Computed values

We ran r2SCAN+rVV10 on tetragonal ThBi2 [#129] and found that its states at Fermi level with spin-orbit coupling is 0.40 per eV per atom.
We ran r2SCAN on orthorhombic La2IrCu3 [#69] and found that its volume is 20.9 Å³ per atom.
When cubic TiNi4Ga [#216] is calculated with PET-OMat-S (machine-learned potential), the volume is 12.3 Å³ per atom.
We ran r2SCAN+U on MgNiW2O8 [P1] (at 300 K) and found that its median free path (heat carriers) is 38 nm, its median speed (heat carriers) is 2.7 km/s and its median lifetime (heat carriers) is 12 ps.
When triclinic C14H17F2NO4 [#2] is calculated with r2SCAN+rVV10, the energy above hull is 232 meV/atom, the cohesive energy is 4.75 eV/atom and the density is 1.58 g/cm³.
We ran r2SCAN on tetragonal Hf4Co4Si7 [#139] and found that its formation energy is -0.74 eV per atom.
We ran DD-RSH-CAM on the point defect Bi_i in chekhovichite (Bi2Te2O5(TeO3)2) and found that its transition level above valence band (-1/-2) is 3.42 eV and its transition level below conduction band (-1/-2) is 1.41 eV.
When the point defect Cu_Zn in hexagonal zinc oxide (ZnO) [#186] (2b site (1/3, 2/3, 0.83), under the growth conditions most favorable for the defect) is calculated with r2SCAN with HSE06 band edges, the formation energy with Fermi level at valence band top (charge 0) is 0.82 eV and the formation energy with Fermi level at valence band top (charge -1) is 3.37 eV.
We ran r2SCAN on monoclinic ordered Hf0.5Ti2.5C2 [#12] and found that its formation energy is -0.81 eV per atom.
When rhombohedral zinc metasilicate (ZnSiO3) [#155] is calculated with SevenNet-l3i5 (machine-learned potential) (remark: without LO-TO splitting), the highest zone-center phonon is 772 cm⁻¹.
When Lu2InSe [R-3m] is calculated with PBEsol, the elastic constant C13 is 63.69 GPa, the elastic constant C33 is 109.7 GPa, the elastic constant C44 is 60.67 GPa, the Drude plasma energy (mean over directions) is 4.046 eV, the Drude plasma energy (in the basal plane) is 4.187 eV and the Drude plasma energy (along c) is 3.747 eV.
We ran r2SCAN on orthorhombic TiMo3B4 [#25] (at the lattice parameters of TiNb3B4) and found that its phonon-limited resistivity at 300 K is 28.0 μΩ cm.